Simulation summary

r2SCAN run on InF3 (R-3c, no. 167), neutral In vacancy defect, in the indium-rich limit finished: E_form = 14.30 eV
r2SCAN+rVV10 and r2SCAN run on α-GeTe (R3m) finished: single-crystal elastic constant C11 = 101 GPa, single-crystal elastic constant C12 = 19.6 GPa, single-crystal elastic constant C13 = 21.2 GPa, single-crystal elastic constant C33 = 42.0 GPa, single-crystal elastic constant C44 = 34.4 GPa, single-crystal elastic constant C14 = -20.8 GPa
r2SCAN run on InRh2Y (P4/mmm, no. 123) finished: average Bader volume per Y atom = 14.0 Å^3, average Bader volume per Rh atom = 21.2 Å^3, average Bader volume per In atom = 16.2 Å^3
r2SCAN run on ZnSiF6 (R-3, no. 148) finished: Fröhlich α (electrons) = 3.50, electron polaron binding energy = 227 meV, conduction-band polaron mass = 1.2 m_0, valence-band Fröhlich constant = 10.3, mean longitudinal optical phonon energy = 62 meV
r2SCAN+rVV10 run on AcPm2Na3Se6 (C2/m, no. 12) (remark: 4f levels left out) finished: energy above the ground-state hull = 7 meV per atom, crystal density = 5.30 g/cm^3, formation energy with SOC = -1.964 eV/atom
r2SCAN run on Ga12FeY4 (Im-3m, no. 229) finished: enthalpy of formation = -0.55 eV/atom
r2SCAN+rVV10 run on defect chalcopyrite Ga2ZnTe4 finished: energy above the ground-state hull = 0.0 meV per atom, energy of cohesion = 2.98 eV/atom, crystal density = 5.64 g/cm^3, formation energy with SOC = -0.439 eV/atom [observed: density 5.67 g/cm³ (defect chalcopyrite, structure uncertain)]
r2SCAN+rVV10 run on AuAg2S2 (I4/mmm, no. 139) finished: single-crystal elastic constant C11 = 122 GPa, single-crystal elastic constant C12 = 92.1 GPa, single-crystal elastic constant C13 = 22.6 GPa, single-crystal elastic constant C33 = 85.9 GPa, single-crystal elastic constant C44 = 2.6 GPa, single-crystal elastic constant C66 = 40.0 GPa
r2SCAN run on ScCo2NiB (P4/mmm) finished: closest Co–B contact distance = 1.93 Å, closest Ni–B contact distance = 1.94 Å, closest Sc–Ni contact distance = 2.73 Å
HSE06+D3 run on C6H16CoN10O8 (P-1), +2.4% biaxial strain in the (001) plane finished: calculated band gap Eg = 5.06 eV
r2SCAN+SOC run on HfS2 (P63/mmc, no. 194), electrons finished: maximum power factor per unit relaxation time (PF/τ) at 300 K = 15 ×10¹⁰ W/(m K² s), maximum power factor per unit relaxation time (PF/τ) at 600 K = 42 ×10¹⁰ W/(m K² s), maximum power factor per unit relaxation time (PF/τ) at 900 K = 79 ×10¹⁰ W/(m K² s)
r2SCAN+U and HSE06 run on La2MgFeO6 (C2/m) finished: max. polar LO freq. = 719 cm⁻¹
PBEsol run on Mo3Ir (Pm-3n), (110) surface finished: E_surf = 3.23 J/m²
HSE06 run on Al4Co5Si (P4/mmm, no. 123) finished: electronic DOS in a window of about ±0.2 eV centered on the Fermi energy = 0.220 states/eV per atom, largest local spin magnetic moment μ_spin = 0.970 μB
r2SCAN run on SnMg6Ca3GeSi3 (P63, no. 173), (10-13) surface plane (remark: may be polar) finished: E_surf = 0.96 J/m²
r2SCAN run on FeMnTiGe (F-43m, no. 216) finished: imaginary part of the interband dielectric function at 3 eV = 16, imaginary part of the interband dielectric function at 5 eV = 10